First-principles data

According to GW (G0W0 from LDA), oldhamite (CaS) has a calculated minimum vertical band gap of 5.012 eV. In experiments on it, the smallest direct gap is 5.34 eV (NaCl type, single crystal, 2 K, direct gap at X point).